We ran DFT-r2SCAN on τ1-Al$_3$Fe$_3$Si$_2$ and found that its Fe 3d partial density of states at the Fermi level per eV per Fe atom is 0.60, its Al 3p partial density of states at the Fermi level per eV per Al atom is 0.13 and its Si 3p partial density of states at the Fermi level per eV per Si atom is 0.096.